Calculated properties

## RuSi2P2 (Cc)
DFT (r2SCAN) results
magnetic moment per atom: 0.00 μB/atom

## Li4ScAl3 intermetallic (Im-3m)
DFT (r2SCAN) results
magnetic moment per atom: 0.00 μB/atom

## Co2F7 (P-1)
r²SCAN+U results
remark: the magnetic order is undecided
magnetic moment per atom: 0.11 μB/atom

## CaLaNi4 intermetallic (F-43m)
r²SCAN+rVV10 results
magnetic moment per atom: 0.00 μB/atom

## Ni6BP2 (I4/mmm)
DFT (r2SCAN) results
magnetic moment per atom: 0.00 μB/atom

## YRhGa2 (Cmcm)
DFT (r2SCAN) results
magnetic moment per atom: 0.00 μB/atom

## Hg2CdBr2F4 (P-3m1)
r²SCAN+D4 results
magnetic moment per atom: 0.00 μB/atom

## SrCuTeF (P4/nmm)
r²SCAN+rVV10 results
magnetic moment per atom: 0.00 μB/atom